At the r²SCAN level, SrSbO3 (P21/c) shows a unit cell volume (20 atoms) of 286.2 Å³ and a volume per atom of 14.31 Å³. According to HSE06, X2-Sc2SiO5 has a unit cell volume of 752.0 Å³, a number of formula units Z of 8 and a volume per atom of 11.75 Å³. At the CHGNet 0.3.0 (machine-learned potential) level, Hf3TiO8 (Immm) shows a unit cell volume of 293.0 Å³ and a number of formula units Z of 2. According to PBEsol, InGaAl2Sb4 (Amm2) has a unit cell volume of 485.0 Å³ and a number of formula units Z of 2. According to r²SCAN, Cs2AgSbCl6 double perovskite (Fm-3m) has a unit cell volume of 1223 Å³ and a number of formula units Z of 4. At the r²SCAN level, YNiSb (F-43m) shows a unit cell volume (12 atoms) of 253.7 Å³. At the r²SCAN level, Cr5Po2Te6 (P-3m1) shows a unit cell volume (Z = 1) of 342.9 Å³. At the LDA level, WTa3Se8 (P-6m2) shows a unit cell volume of 246.2 Å³ and a number of atoms in the cell of 12. At the PBEsol level, VFe2Al (Fm-3m) shows a unit cell volume of 179.2 Å³ and a number of formula units Z of 4. At the PET-OMat-S (machine-learned potential) level, LaSb2FeO6 (R3) (remark: doubtful: it relaxed to a cell whose proportions differ from the given one's by over 8%) shows a unit cell volume (hexagonal axes, Z = 3) of 527.2 Å³ and a volume per atom of 17.57 Å³. At the PBEsol level, MgCd3HgSeTe4 (Cm) shows a unit cell volume of 656.5 Å³ and a number of formula units Z of 2. At the r²SCAN level, In7Sn5Bi (Cm) shows a unit cell volume of 732.7 Å³ and a number of atoms in the cell of 26. According to r²SCAN+U+rVV10, FeAuI4 (I-4) has a unit cell volume of 438.4 Å³ and a number of formula units Z of 2. According to PET-OMat-S (machine-learned potential), IrBiS (P213) has a unit cell volume (Z = 4) of 239.8 Å³. According to r²SCAN, CsPbTlCl6 (P312) has a unit cell volume (Z = 1) of 343.3 Å³. According to PET-MAD-S 1.6 (machine-learned potential), Ta3NbN4 (P-6m2) has a unit cell volume of 86.17 Å³ and a number of formula units Z of 1.